Simulation summary

Calculations on conduction electrons in MoO₃-II with r2SCAN+SOC yield a Seebeck coefficient (1e+18 cm⁻³ doping, 300 K) of -598 μV K⁻¹, a Seebeck coefficient (1e+19 cm⁻³ doping, 300 K) of -400 μV K⁻¹, a Seebeck coefficient (1e+20 cm⁻³ doping, 300 K) of -208 μV K⁻¹ and a Seebeck coefficient (1e+21 cm⁻³ doping, 300 K) of -64 μV K⁻¹. Calculations on conduction electrons in K₃CaHP₂O₈ (C2/m) with r2SCAN+SOC yield a Seebeck coefficient (1e+18 cm⁻³ doping, 300 K) of -409 μV K⁻¹, a Seebeck coefficient (1e+19 cm⁻³ doping, 300 K) of -218 μV K⁻¹ and a Seebeck coefficient (1e+20 cm⁻³ doping, 300 K) of -71 μV K⁻¹. With HSE06+SOC, we obtain for conduction electrons in ordered Mg₀.₇₅Zn₀.₂₅O (Pm3̄m) a Seebeck coefficient (1e+18 cm⁻³ doping, 300 K) of -340 μV K⁻¹, a Seebeck coefficient (1e+19 cm⁻³ doping, 300 K) of -157 μV K⁻¹ and a Seebeck coefficient (1e+20 cm⁻³ doping, 300 K) of -43 μV K⁻¹. With HSE06+SOC, we obtain for conduction electrons in L21 Ru₂NbAl a Seebeck coefficient (1e+18 cm⁻³ doping, 300 K) of -344 μV K⁻¹, a Seebeck coefficient (1e+19 cm⁻³ doping, 300 K) of -184 μV K⁻¹ and a Seebeck coefficient (1e+20 cm⁻³ doping, 300 K) of -64 μV K⁻¹. With HSE06+SOC, we obtain for conduction electrons in ordered Mg₀.₅Cd₀.₅Se (P4̄m2) a Seebeck coefficient (1e+18 cm⁻³ doping, 300 K) of -268 μV K⁻¹, a Seebeck coefficient (1e+19 cm⁻³ doping, 300 K) of -103 μV K⁻¹ and a Seebeck coefficient (1e+20 cm⁻³ doping, 300 K) of -27 μV K⁻¹. With r2SCAN+SOC, we obtain for p-type transport in Na₂PdC₂ (P3̄m1) (remark: The undoped crystal's own electrons and holes change the coefficient by 10 μV/K or more up to 10¹⁹ per cm³ at 900 K, and the second set's often at heavier doping and lower temperature too. Those values hang on the gap, and on giving electrons and holes the same relaxation time. r2SCAN usually makes a gap too narrow. HSE06 gives these bands a gap of 1.49 eV) a Seebeck coefficient (1e+18 cm⁻³ doping, 300 K) of 647 μV K⁻¹, a Seebeck coefficient (1e+19 cm⁻³ doping, 300 K) of 450 μV K⁻¹, a Seebeck coefficient (1e+20 cm⁻³ doping, 300 K) of 263 μV K⁻¹ and a Seebeck coefficient (1e+21 cm⁻³ doping, 300 K) of 122 μV K⁻¹. Calculations on conduction electrons in AgCuGeSe₃ (Cc) with HSE06+SOC yield a Seebeck coefficient (1e+18 cm⁻³ doping, 300 K) of -188 μV K⁻¹, a Seebeck coefficient (1e+19 cm⁻³ doping, 300 K) of -64 μV K⁻¹ and a Seebeck coefficient (1e+20 cm⁻³ doping, 300 K) of -35 μV K⁻¹. Calculations on p-type transport in CaPdF₆ (R3̄) with HSE06+SOC (remark: The holes are so heavy that they may hop rather than move in bands, which the calculation assumes) yield a Seebeck coefficient (1e+18 cm⁻³ doping, 300 K) of 838 μV K⁻¹, a Seebeck coefficient (1e+19 cm⁻³ doping, 300 K) of 639 μV K⁻¹, a Seebeck coefficient (1e+20 cm⁻³ doping, 300 K) of 441 μV K⁻¹ and a Seebeck coefficient (1e+21 cm⁻³ doping, 300 K) of 241 μV K⁻¹. Calculations on electrons in CdZnSi2P4 (I-4) with r2SCAN+SOC yield a Seebeck coefficient (1e+18 cm⁻³ doping, 300 K) of -429 μV K⁻¹, a Seebeck coefficient (1e+19 cm⁻³ doping, 300 K) of -244 μV K⁻¹, a Seebeck coefficient (1e+20 cm⁻³ doping, 300 K) of -125 μV K⁻¹ and a Seebeck coefficient (1e+21 cm⁻³ doping, 300 K) of -38 μV K⁻¹. With HSE06+SOC, we obtain for conduction electrons in ordered Sr₀.₂Ca₀.₈Te (I4/mmm) a Seebeck coefficient (1e+18 cm⁻³ doping, 300 K) of -477 μV K⁻¹, a Seebeck coefficient (1e+19 cm⁻³ doping, 300 K) of -283 μV K⁻¹, a Seebeck coefficient (1e+20 cm⁻³ doping, 300 K) of -108 μV K⁻¹ and a Seebeck coefficient (1e+21 cm⁻³ doping, 300 K) of -28 μV K⁻¹. Calculations on p-type transport in BaAl₂Te₄ (P4/nbm) with r2SCAN+SOC yield a Seebeck coefficient (1e+18 cm⁻³ doping, 300 K) of 525 μV K⁻¹, a Seebeck coefficient (1e+19 cm⁻³ doping, 300 K) of 332 μV K⁻¹, a Seebeck coefficient (1e+20 cm⁻³ doping, 300 K) of 164 μV K⁻¹ and a Seebeck coefficient (1e+21 cm⁻³ doping, 300 K) of 44 μV K⁻¹. With r2SCAN+SOC, we obtain for electrons in stannite Cu2ZnSiTe4 (I-42m) (remark: The undoped crystal's own electrons and holes change the coefficient by 10 μV/K or more up to 10¹⁸ per cm³ at 600 K and up to 10¹⁹ at 900 K, and the second set's often at heavier doping and lower temperature too. Those values hang on the gap, and on giving electrons and holes the same relaxation time. r2SCAN usually makes a gap too narrow. HSE06 gives these bands a gap of 0.84 eV) a Seebeck coefficient (1e+18 cm⁻³ doping, 300 K) of -370 μV K⁻¹, a Seebeck coefficient (1e+19 cm⁻³ doping, 300 K) of -185 μV K⁻¹ and a Seebeck coefficient (1e+20 cm⁻³ doping, 300 K) of -63 μV K⁻¹. Calculations on p-type transport in layered LiRhO₂ (R3̄m) with HSE06+SOC yield a Seebeck coefficient (1e+18 cm⁻³ doping, 300 K) of 776 μV K⁻¹, a Seebeck coefficient (1e+19 cm⁻³ doping, 300 K) of 578 μV K⁻¹, a Seebeck coefficient (1e+20 cm⁻³ doping, 300 K) of 380 μV K⁻¹ and a Seebeck coefficient (1e+21 cm⁻³ doping, 300 K) of 188 μV K⁻¹. Calculations on electrons in Ga3PTe3 (Cm) with r2SCAN+SOC (remark: The undoped crystal's own electrons and holes change the coefficient by 10 μV/K or more up to 10¹⁸ per cm³ at 300 K, up to 10¹⁹ at 600 K and up to 10²⁰ at 900 K, and the second set's often at heavier doping and lower temperature too. Those values hang on the gap, and on giving electrons and holes the same relaxation time. r2SCAN usually makes a gap too narrow. HSE06 gives these bands a gap of 0.38 eV) yield a Seebeck coefficient (1e+18 cm⁻³ doping, 300 K) of -100 μV K⁻¹, a Seebeck coefficient (1e+19 cm⁻³ doping, 300 K) of -158 μV K⁻¹, a Seebeck coefficient (1e+20 cm⁻³ doping, 300 K) of -80 μV K⁻¹ and a Seebeck coefficient (1e+21 cm⁻³ doping, 300 K) of -26 μV K⁻¹. Calculations on p-type transport in Sc₂Rh₅GeB₂ (P4/mbm) with HSE06+SOC yield a Seebeck coefficient (1e+18 cm⁻³ doping, 300 K) of -11 μV K⁻¹, a Seebeck coefficient (1e+19 cm⁻³ doping, 300 K) of -11 μV K⁻¹, a Seebeck coefficient (1e+20 cm⁻³ doping, 300 K) of -11 μV K⁻¹ and a Seebeck coefficient (1e+21 cm⁻³ doping, 300 K) of -13 μV K⁻¹. Calculations on electrons in Ba3SrNb2O9 (P-3m1) with r2SCAN+SOC yield a Seebeck coefficient (1e+18 cm⁻³ doping, 300 K) of -665 μV K⁻¹, a Seebeck coefficient (1e+19 cm⁻³ doping, 300 K) of -469 μV K⁻¹, a Seebeck coefficient (1e+20 cm⁻³ doping, 300 K) of -280 μV K⁻¹ and a Seebeck coefficient (1e+21 cm⁻³ doping, 300 K) of -104 μV K⁻¹.